* CrYCl6 (C2): r2SCAN+U+rVV10 cell volume V (16 atoms) 413.4 Å³
* SnSi5 (P-3m1): LDA cell volume V (12 atoms) 255.7 Å³, volume per atom 21.30 Å³
* Si (Ia-3): GGA-PBE cell volume V (16 atoms) 296.7 Å³
* L12 Ru3Nb (Pm-3m): GGA-PBE cell volume V 59.04 Å³, number of atoms in the cell 4
* Pt3Ir3Rh2 (C222): r2SCAN+SOC cell volume V 231.5 Å³, number of atoms in the cell 16, volume per atom 14.47 Å³
* Cu2ZnSnSe4 (C2): mBEEF cell volume V (16 atoms) 373.9 Å³
* La2GeCN4F2 (C2/m): vdW-DF-C09 cell volume V (20 atoms) 286.7 Å³, volume per atom 14.34 Å³
* Ru2TiSc (P4/mmm): GGA-PBEsol cell volume V (Z = 1) 59.69 Å³, volume per atom 14.92 Å³
* Hf2C (P-3m1): r²SCAN cell volume V 49.39 Å³, number of atoms in the cell 3
* Mn2ScLuO6 (P-3m1): GGA-PBEsol cell volume V (Z = 1) 113.0 Å³
* Ga2BaSe2Te2 (Cccm): GGA-PBEsol cell volume V (28 atoms) 878.8 Å³
* In3Ag7 (C2): PET-OMat-S (machine-learned potential) cell volume V 388.6 Å³, number of atoms in the cell 20, volume per atom 19.43 Å³